formula, space group, functional, result
C11H8Fe2O7Te2, P-1, r2SCAN+rVV10, unit-cell volume (Z = 2) 759.0 Å³
orthorhombic Sb2Se3, Pnma, r2SCAN+rVV10, unit cell volume (Z = 4) 555.8 Å³; volume per atom 27.79 Å³
KLa2Te3, P63/mmc, PBEsol, volume of the unit cell (Z = 2) 428.8 Å³; volume per atom 35.73 Å³
LiTcO4, Cmcm, r2SCAN, cell volume (Z = 4) 313.4 Å³
Mg3WN4, Pmn21, r2SCAN, cell volume V 205.4 Å³; number of formula units Z 2
Sc2CoCu, P4/mmm, r2SCAN, unit cell volume (4 atoms) 65.16 Å³
Pd2AgSn2, P-3m1, HISS+SOC, cell volume (Z = 1) 97.90 Å³
Pt2CuAl, P4/mmm, LDA, unit cell volume 53.52 Å³; number of atoms in the cell 4
Na2CdSnTe4, I-4, r2SCAN+SOC, cell volume 614.8 Å³; number of atoms in the cell 16
Bi2SbSe5, C2/m, r2SCAN+rVV10, unit cell volume (32 atoms) 960.0 Å³
zinc-blende aluminium arsenide, -, CHGNet 0.3.0 (machine-learned potential), unit cell volume 188.5 Å³; number of atoms in the cell 8; volume per atom 23.57 Å³
Mn2Cr2Te5, R-3m, r2SCAN+rVV10, "volume of the conventional unit cell (hexagonal axes, 27 atoms) 672.0 Å³"
La2CuGaO6, R32, r2SCAN+U, volume of the conventional unit cell (hexagonal axes) 702.0 Å³; number of formula units Z 6
Ba2SnSTe2Se, Immm, MS-PBEl, volume of the unit cell 486.7 Å³; number of atoms in the cell 14
BiSc5Te4, Immm, r2SCAN, unit cell volume (Z = 2) 516.2 Å³
Ba2OsH6, Fm-3m, PET-OMat-S (machine-learned potential), cell volume V (36 atoms) 533.8 Å³
Ag10Cu2Sn3Sb, Pm, PBEsol, unit-cell volume 281.5 Å³; number of atoms in the cell 16
Sn5Se6, R-3m, vdW-DF-cx, "unit cell volume (hexagonal axes, Z = 3) 864.6 Å³"
Ca2Y3Co5C5, P-4, r2SCAN, volume of the unit cell 468.6 Å³; number of formula units Z 2
Na3SF, Pm-3m, PBEsol, volume of the unit cell (Z = 1) 85.08 Å³; volume per atom 17.02 Å³
CuHg2InSe4, I-4, PBEsol, volume of the unit cell (Z = 2) 421.5 Å³
MgAg2GeS4, I-42m, PBEsol, unit cell volume 349.2 Å³; number of formula units Z 2
LiMnRuBr6, P312, r2SCAN+U+rVV10, volume of the unit cell 225.4 Å³; number of formula units Z 1
CSi11, Cm, GFN1-xTB (tight binding), volume of the conventional unit cell (Z = 2) 476.5 Å³
Cd2STe, R3m, PBEsol, conventional cell volume (hexagonal axes) 351.5 Å³; number of formula units Z 3
delta1-molybdenum mononitride, -, LDA, unit cell volume 19.51 Å³; number of atoms in the cell 2
Ba2Nb4O7, I4/mmm, PBEsol, unit cell volume 369.2 Å³; number of formula units Z 2; volume per atom 14.20 Å³
Sc4S4TeSe, C2/m, r2SCAN, unit-cell volume 480.3 Å³; number of atoms in the cell 20; volume per atom 24.01 Å³
LiNbO3-type zinc tin trioxide, R3c, r2SCAN+D3(BJ)-ATM, unit cell volume (hexagonal axes) 335.3 Å³; number of atoms in the cell 30
YCoC, P42/mmc, r2SCAN+rVV10, unit cell volume (6 atoms) 90.96 Å³
TaHfC2, C2/m, PBE, volume of the conventional unit cell 284.0 Å³; number of atoms in the cell 24
hcp elemental cadmium, P63/mmc, PET-OMAD-S (machine-learned potential), cell volume V 41.95 Å³; number of atoms in the cell 2